Calculated properties

Formula  Theory  Remark  Result
NdHg(100) (Pm-3m)/ZrTe(10-10) (P-6m2)  r²SCAN+rVV10  -  ideal work of separation 1.85 J/m²; shortest interfacial contact distance 3.47 Å; ΔΦ (NdHg relative to ZrTe) -1.43 eV
ZrN(100) (Fm-3m)/MoSe2(0001) (P6_3/mmc)  r²SCAN+rVV10  this method failed a lab check: work of separation  ideal work of separation 0.893 J/m²
P63/mmc TaS2(0001) on Fm-3m SrTe(100)  r²SCAN+rVV10  this method failed a lab check: work of separation  ideal work of separation 0.48 J/m²
P-3m1 HfS2(0001) on F-43m BeSe(111)A  r²SCAN+rVV10  -  ideal work of separation 0.396 J/m²; shortest interfacial contact distance 2.33 Å; dipole potential step across the interface -0.0965 eV
I-42d ZnSnP2(110) on Pm-3m SrTiO3(110)  r²SCAN+rVV10  -  ideal work of separation 1.16 J/m²; shortest interfacial contact distance 2.07 Å; dipole potential step across the interface 1.30 eV
F-43m AgI(100) on Pmn21 Te2SO7(010)  r²SCAN+rVV10  -  ideal work of separation 0.365 J/m²; shortest interfacial contact distance 2.59 Å; dipole potential step across the interface 0.436 eV
PrCd(110) (Pm-3m)/Bi2Sn2O7(110) (Fd-3m)  r²SCAN+rVV10  this method failed a lab check: work of separation  ideal work of separation 3.11 J/m²
RbLuS2(10-14) (R-3m)/Ge(110) (Fd-3m)  r²SCAN+rVV10  -  ideal work of separation 0.615 J/m²; shortest interfacial contact distance 2.43 Å; dipole potential step across the interface -1.64 eV
Sn(100) (I4_1/amd)/Ni2Ge(001) (Pnma)  r²SCAN+rVV10  -  ideal work of separation 2.95 J/m²; shortest interfacial contact distance 2.47 Å; ΔΦ (Sn relative to Ni2Ge) -0.665 eV
CaO(100) (Fm-3m)/Li2Se(110) (Fm-3m)  r²SCAN+rVV10  -  ideal work of separation 0.459 J/m²; shortest interfacial contact distance 1.88 Å; dipole potential step across the interface -1.22 eV
LaZn(110) (Pm-3m)/CaGeN2(110) (I-42d)  r²SCAN+rVV10  this method failed a lab check: work of separation  ideal work of separation 2.11 J/m²
R-3m Bi4Se3(0001) on P21/c TaON(100)  r²SCAN+rVV10  this method failed a lab check: work of separation  ideal work of separation 0.39 J/m²
Fm-3m NdSe(100) on I-42d CdSiAs2(110), fit 2  r²SCAN+rVV10  this method failed a lab check: work of separation  ideal work of separation 1.29 J/m²
Fm-3m Au(110) on P-43m Cu3TaSe4(110), fit 2  r²SCAN+rVV10  this method failed a lab check: work of separation  ideal work of separation 1.27 J/m²
MoTe2(001) (P2_1/m)/CoSi2(110) (Fm-3m)  r²SCAN+rVV10  -  ideal work of separation 1.02 J/m²; shortest interfacial contact distance 2.41 Å; ΔΦ (MoTe2 relative to CoSi2) -0.310 eV
AgInSe2(101) (I-42d)/RbNdS2(0001) (R-3m)  r²SCAN+rVV10  -  ideal work of separation 0.203 J/m²; shortest interfacial contact distance 3.34 Å; dipole potential step across the interface 2.45 eV
PbTe(100) (Fm-3m)/ScN(100) (Fm-3m)  r²SCAN+rVV10  -  ideal work of separation 0.56 J/m²; shortest interfacial contact distance 3.27 Å; dipole potential step across the interface 0.23 eV
PtGe2(110) (Pnnm)/TiSi(110) (Pnma)  r²SCAN+rVV10  -  ideal work of separation 2.08 J/m²; shortest interfacial contact distance 2.45 Å; ΔΦ (PtGe2 relative to TiSi) 0.344 eV
P42/mnm RuO2(110) on P213 CoSi(100)  r²SCAN+rVV10  -  ideal work of separation 2.41 J/m²; shortest interfacial contact distance 1.64 Å; ΔΦ (RuO2 relative to CoSi) 0.88 eV
V8N(100) (P4_2/mnm)/Ga2O3(100) (C2/m)  r²SCAN+rVV10  this method failed a lab check: work of separation  ideal work of separation 2.60 J/m²
C2/m Ni3Sn4(001) on F-43m ZnSe(100)  r²SCAN+rVV10  this method failed a lab check: work of separation  ideal work of separation 0.839 J/m²
SnF3(111) (Fm-3m)/Mg2Si(111) (Fm-3m)  r²SCAN+rVV10  -  ideal work of separation 1.16 J/m²; shortest interfacial contact distance 1.93 Å; dipole potential step across the interface 1.08 eV
Bi(01-12) (R-3m)/DyH2(110) (Fm-3m), coincidence cell 3  r²SCAN+rVV10  -  ideal work of separation 1.07 J/m²; shortest interfacial contact distance 2.89 Å; ΔΦ (Bi relative to DyH2) 2.28 eV
CoAl(110)/Ta-ended Ta2B(001) stack  r²SCAN+rVV10  -  ideal work of separation 4.59 J/m²; work of adhesion (limited to the metal's work of cohesion) 4.59 J/m²; contact angle θ 44 °; metal–substrate distance 2.27 Å